Computed values

When cubic ScAuGe (F-43m) is calculated with r2SCAN meta-GGA, the energy separation between the two highest valence bands is 0.00 eV.

We ran r2SCAN+D3(BJ)-ATM on a neutral N interstitial in Ti2ZnO (P21/m) (32-atom cell, from the pure elements) and found that its defect formation enthalpy ΔH_f is -1.97 eV.